Os2Si3 (Pbcn, #60); r2SCAN-L; conventional cell volume: 568.0 Å³; number of atoms in the cell: 40
PbSiTe3 (P-31m, #162); r2SCAN+rVV10; conventional cell volume (Z = 2): 323.3 Å³
BaSrBeP2 (C2/m, #12); DFT-r2SCAN; conventional cell volume: 501.6 Å³; number of formula units Z: 4; volume per atom: 25.08 Å³
Zr2Si3As (Cmcm, #63); DFT-r2SCAN; conventional cell volume (24 atoms): 419.5 Å³